First-principles data

Ca₂NbO₄ (Pbam, no. 55) by HSE06 -> site magnetic moment (max.) 0.43 μB, spontaneous magnetization 0.00 T, FM stabilisation energy against the most favourable competing order -24 meV per magnetic atom
Cs₂RaZn₃F₁₂ (R3̄m, no. 166) by HSE06 -> computed E_g (one spin channel) 8.12 eV
MgVGe (P4/nmm), at 2 GPa by PBEsol -> density of states within about 0.2 eV of the Fermi energy 0.519 states/eV per atom
alpha-MnTe (P6₃/mmc, no. 194) by r²SCAN+rVV10 -> effective hole mass parallel to the ab plane 0.21 mₑ, hole effective mass along [001] 0.64 mₑ [lab value: hole mass = 0.25 m_e (hexagonal, in the basal plane), hole mass = 1 m_e (hexagonal, along c, 80 K, p-type, low resistivity, infrared reflectance)]
PtSnTe (Pca2₁, no. 29), p-type carriers by r²SCAN + spin-orbit coupling (remark: The undoped crystal's own electrons and holes change the coefficient by 10 μV/K or more up to 10¹⁹ per cm³ at 300 K, up to 10²⁰ at 600 K and up to 10²⁰ at 900 K, and the second set's often at heavier doping and lower temperature too. Those values hang on the gap, and on giving electrons and holes the same relaxation time. r2SCAN usually makes a gap too narrow. HSE06 gives these bands a gap of 0.17 eV) -> (S²σ/τ)_max at T = 300 K 27 ×10¹⁰ W/(m K² s), (S²σ/τ)_max at T = 600 K 63 ×10¹⁰ W/(m K² s), (S²σ/τ)_max at T = 900 K 81 ×10¹⁰ W/(m K² s)
Nb2SSeTe2 (P3m1), neutral Se vacancy, 24-atom cell, from the pure elements by rev-vdW-DF2 (remark: doubtful: the cells may differ in a second way, such as a distortion that only some of them made, so their differences needn't come from the stated change) -> formation enthalpy 2.58 eV
(ClF₂)(BF₄) (P2₁/c, no. 14) by r²SCAN+rVV10 shifted to the HSE06 gap -> long-wavelength refractive index 1.50, high-frequency dielectric constant ε_∞ 2.26, n(589 nm) 1.52, long-wavelength refractive-index anisotropy 0.179, Δn(589 nm) 0.191, V-number 47
La₂PdPt₃Ga₄ (P4̄m2, no. 115) by r2SCAN -> n(La 5d) per atom summed over filled states 2.0, lanthanum 5d band centre (filled states only, Fermi level at zero) -2.72 eV, n(La 4f) per atom summed over filled states 0.2, lanthanum 4f band centre (filled states only, Fermi level at zero) -1.99 eV, n(Pd 4d) per atom summed over filled states 9.3, palladium 4d band centre (filled states only, Fermi level at zero) -3.37 eV